Computed values

Task: estimate the r2SCAN + spin-orbit coupling result for electrons in SrAs (P6̄2m) (remark: The undoped crystal's own electrons and holes change the coefficient by 10 μV/K or more up to 10¹⁹ per cm³ at 600 K and up to 10¹⁹ at 900 K, and the second set's often at heavier doping and lower temperature too. Those values hang on the gap, and on giving electrons and holes the same relaxation time. r2SCAN usually makes a gap too narrow. HSE06 gives these bands a gap of 0.55 eV).
Answer: maximum S²σ/τ at 300 K for abs(S) ≥ 100 μV/K 7.0 ×10¹⁰ W/(m K² s), maximum S²σ/τ at 600 K for abs(S) ≥ 100 μV/K 30 ×10¹⁰ W/(m K² s) and maximum S²σ/τ at 900 K for abs(S) ≥ 100 μV/K 69 ×10¹⁰ W/(m K² s)

Q: What does r2SCAN + spin-orbit coupling give for electrons in epsilon-Bi₂O₃ (Pccn)?
A: The largest ratio of power factor to scattering time at 600 K is 14 ×10¹⁰ W/(m K² s) and the largest ratio of power factor to scattering time at 900 K is 24 ×10¹⁰ W/(m K² s).

Task: estimate the HSE06 + spin-orbit coupling result for electrons in cubic double perovskite WZnSr₂O₆.
Answer: largest ratio of power factor to scattering time at 300 K 29 ×10¹⁰ W/(m K² s), largest ratio of power factor to scattering time at 600 K 46 ×10¹⁰ W/(m K² s) and largest ratio of power factor to scattering time at 900 K 48 ×10¹⁰ W/(m K² s)

Task: estimate the r2SCAN + spin-orbit coupling result for electrons in C₁₂H₁₀Br₄Hg₂N₄ (P1̄).
Answer: largest ratio of power factor to scattering time at 300 K 6.3 ×10¹⁰ W/(m K² s), largest ratio of power factor to scattering time at 600 K 6.7 ×10¹⁰ W/(m K² s) and largest ratio of power factor to scattering time at 900 K 5.5 ×10¹⁰ W/(m K² s)

Task: estimate the HSE06 + spin-orbit coupling result for electrons in Mg₃LaSb₃ (R3̄).
Answer: largest ratio of power factor to scattering time at 300 K 28 ×10¹⁰ W/(m K² s), largest ratio of power factor to scattering time at 600 K 46 ×10¹⁰ W/(m K² s) and largest ratio of power factor to scattering time at 900 K 59 ×10¹⁰ W/(m K² s)

Q: What does HSE06 + spin-orbit coupling give for electrons in AuKSe (Cmcm)?
A: The largest ratio of power factor to scattering time at 300 K is 4.7 ×10¹⁰ W/(m K² s), the largest ratio of power factor to scattering time at 600 K is 21 ×10¹⁰ W/(m K² s) and the largest ratio of power factor to scattering time at 900 K is 46 ×10¹⁰ W/(m K² s).

Q: What does r2SCAN + spin-orbit coupling give for holes in B2 BaTe (remark: The undoped crystal's own electrons and holes change the coefficient by 10 μV/K or more up to 10¹⁸ per cm³ at 900 K, and the second set's often at heavier doping and lower temperature too. Those values hang on the gap, and on giving electrons and holes the same relaxation time. r2SCAN usually makes a gap too narrow. HSE06 gives these bands a gap of 1.42 eV)?
A: The largest ratio of power factor to scattering time at 300 K is 15 ×10¹⁰ W/(m K² s), the largest ratio of power factor to scattering time at 600 K is 46 ×10¹⁰ W/(m K² s) and the largest ratio of power factor to scattering time at 900 K is 87 ×10¹⁰ W/(m K² s).

Q: What does HSE06 give for electrons in NaCl-type DyP?
A: The largest ratio of power factor to scattering time at 300 K is 2.8 ×10¹⁰ W/(m K² s), the largest ratio of power factor to scattering time at 600 K is 10 ×10¹⁰ W/(m K² s) and the largest ratio of power factor to scattering time at 900 K is 20 ×10¹⁰ W/(m K² s).

Task: estimate the HSE06 + spin-orbit coupling result for holes in SnCuLa₃Se₇ (P6₃).
Answer: largest ratio of power factor to scattering time at 300 K 6.6 ×10¹⁰ W/(m K² s), largest ratio of power factor to scattering time at 600 K 14 ×10¹⁰ W/(m K² s) and largest ratio of power factor to scattering time at 900 K 18 ×10¹⁰ W/(m K² s)

Task: estimate the r2SCAN + spin-orbit coupling result for electrons in Ca₃C₃Se (P6̄m2).
Answer: largest ratio of power factor to scattering time at 300 K 26 ×10¹⁰ W/(m K² s), largest ratio of power factor to scattering time at 600 K 48 ×10¹⁰ W/(m K² s) and largest ratio of power factor to scattering time at 900 K 59 ×10¹⁰ W/(m K² s)

Q: What does HSE06 + spin-orbit coupling give for electrons in La3AgSiS7 (P63)?
A: The largest ratio of power factor to scattering time at 300 K is 7.3 ×10¹⁰ W/(m K² s), the largest ratio of power factor to scattering time at 600 K is 13 ×10¹⁰ W/(m K² s) and the largest ratio of power factor to scattering time at 900 K is 17 ×10¹⁰ W/(m K² s).

Q: What does r2SCAN + spin-orbit coupling give for holes in stannite ZnCu₂GeSe₄ (I4̄2m) (remark: The undoped crystal's own electrons and holes change the coefficient by 10 μV/K or more up to 10¹⁹ per cm³ at 300 K, up to 10²⁰ at 600 K and up to 10²⁰ at 900 K, and the second set's often at heavier doping and lower temperature too. Those values, of which some even have their sign reversed, hang on the gap, and on giving electrons and holes the same relaxation time. r2SCAN usually makes a gap too narrow. HSE06 gives these bands a gap of 0.73 eV)?
A: The maximum S²σ/τ at 300 K for abs(S) ≥ 100 μV/K is 11 ×10¹⁰ W/(m K² s).

Task: estimate the r2SCAN + spin-orbit coupling result for holes in AuLaBaTe₃ (Cmcm) (remark: The undoped crystal's own electrons and holes change the coefficient by 10 μV/K or more up to 10¹⁸ per cm³ at 900 K, and the second set's often at heavier doping and lower temperature too. Those values hang on the gap, and on giving electrons and holes the same relaxation time. r2SCAN usually makes a gap too narrow. HSE06 gives these bands a gap of 1.17 eV).
Answer: largest ratio of power factor to scattering time at 300 K 4.0 ×10¹⁰ W/(m K² s), largest ratio of power factor to scattering time at 600 K 12 ×10¹⁰ W/(m K² s) and largest ratio of power factor to scattering time at 900 K 20 ×10¹⁰ W/(m K² s)

Q: What does HSE06 + spin-orbit coupling give for holes in perovskite ZnKF₃?
A: The largest ratio of power factor to scattering time at 300 K is 39 ×10¹⁰ W/(m K² s), the largest ratio of power factor to scattering time at 600 K is 70 ×10¹⁰ W/(m K² s) and the largest ratio of power factor to scattering time at 900 K is 93 ×10¹⁰ W/(m K² s).

Q: What does HSE06 + spin-orbit coupling give for holes in SrHfGeO5 (C2/c)?
A: The largest ratio of power factor to scattering time at 300 K is 28 ×10¹⁰ W/(m K² s), the largest ratio of power factor to scattering time at 600 K is 37 ×10¹⁰ W/(m K² s) and the largest ratio of power factor to scattering time at 900 K is 39 ×10¹⁰ W/(m K² s).

Q: What does r2SCAN + spin-orbit coupling give for electrons in La₄O₄Se₃ (Amm2)?
A: The largest ratio of power factor to scattering time at 300 K is 17 ×10¹⁰ W/(m K² s), the largest ratio of power factor to scattering time at 600 K is 48 ×10¹⁰ W/(m K² s) and the largest ratio of power factor to scattering time at 900 K is 74 ×10¹⁰ W/(m K² s).

Task: estimate the r2SCAN + spin-orbit coupling result for electrons in BeCd₄Te₅ (I4̄).
Answer: largest ratio of power factor to scattering time at 300 K 1.3 ×10¹⁰ W/(m K² s), largest ratio of power factor to scattering time at 600 K 3.6 ×10¹⁰ W/(m K² s) and largest ratio of power factor to scattering time at 900 K 8.8 ×10¹⁰ W/(m K² s)

Task: estimate the HSE06 + spin-orbit coupling result for holes in trechmannite (AgAsS₂).
Answer: largest ratio of power factor to scattering time at 300 K 25 ×10¹⁰ W/(m K² s), largest ratio of power factor to scattering time at 600 K 38 ×10¹⁰ W/(m K² s) and largest ratio of power factor to scattering time at 900 K 44 ×10¹⁰ W/(m K² s)

Task: estimate the r2SCAN + spin-orbit coupling result for holes in K₂PtI₆O₁₈ (R3̄) (remark: The holes are so heavy that they may hop rather than move in bands, which the calculation assumes).
Answer: largest ratio of power factor to scattering time at 300 K 3.4 ×10¹⁰ W/(m K² s), largest ratio of power factor to scattering time at 600 K 2.7 ×10¹⁰ W/(m K² s) and largest ratio of power factor to scattering time at 900 K 2.2 ×10¹⁰ W/(m K² s)

Task: estimate the HSE06 + spin-orbit coupling result for holes in PtMgY₂O₆ (P2₁/c).
Answer: largest ratio of power factor to scattering time at 300 K 5.5 ×10¹⁰ W/(m K² s), largest ratio of power factor to scattering time at 600 K 11 ×10¹⁰ W/(m K² s) and largest ratio of power factor to scattering time at 900 K 13 ×10¹⁰ W/(m K² s)

Q: What does HSE06 + spin-orbit coupling give for electrons in Pd₂La₂O₅ (P4₂/m)?
A: The maximum S²σ/τ at 300 K for abs(S) ≥ 100 μV/K is 8.3 ×10¹⁰ W/(m K² s).

Q: What does HSE06 + spin-orbit coupling give for electrons in Ga₂SrSe₂S₂ (Cccm)?
A: The largest ratio of power factor to scattering time at 300 K is 5.9 ×10¹⁰ W/(m K² s), the largest ratio of power factor to scattering time at 600 K is 19 ×10¹⁰ W/(m K² s) and the largest ratio of power factor to scattering time at 900 K is 31 ×10¹⁰ W/(m K² s).

Task: estimate the HSE06 + spin-orbit coupling result for electrons in Bi₂Te₂Se (P2₁/m).
Answer: maximum S²σ/τ at 300 K for abs(S) ≥ 100 μV/K 21 ×10¹⁰ W/(m K² s)

Q: What does HSE06 + spin-orbit coupling give for electrons in Al₂S₃ (R3̄c)?
A: The maximum S²σ/τ at 300 K for abs(S) ≥ 100 μV/K is 5.7 ×10¹⁰ W/(m K² s) and the maximum S²σ/τ at 600 K for abs(S) ≥ 100 μV/K is 16 ×10¹⁰ W/(m K² s).

Task: estimate the r2SCAN + spin-orbit coupling result for holes in CaSrO₂ (I4₁/amd).
Answer: largest ratio of power factor to scattering time at 300 K 44 ×10¹⁰ W/(m K² s), largest ratio of power factor to scattering time at 600 K 99 ×10¹⁰ W/(m K² s) and largest ratio of power factor to scattering time at 900 K 130 ×10¹⁰ W/(m K² s)